DFT results

We ran r2SCAN + SOC on KLaSe4 [No. 125] and found that its spin-orbit-induced spin splitting in the valence band is 0.00 meV, its valence-band spin-splitting constant is 0.00 eV Å, its conduction-band spin splitting is 0.00 meV and its spin-splitting coefficient αCB is 0.00 eV Å.
We ran r2SCAN + SOC on Li2LaAtO6 [No. 148] and found that its spin-orbit-induced spin splitting in the valence band is 0.00 meV, its valence-band spin-splitting constant is 0.00 eV Å, its conduction-band spin splitting is 0.00 meV and its spin-splitting coefficient αCB is 0.00 eV Å.
When PHF2 [No. 19] is calculated with r2SCAN + SOC, the spin-orbit-induced spin splitting in the valence band is 0.00 meV and the conduction-band spin splitting is 0.00 meV.
When lanthanum orthoantimonate [No. 14] is calculated with r2SCAN + SOC, the spin-orbit-induced spin splitting in the valence band is 0.00 meV, the valence-band spin-splitting constant is 0.00 eV Å, the conduction-band spin splitting is 0.00 meV and the spin-splitting coefficient αCB is 0.00 eV Å.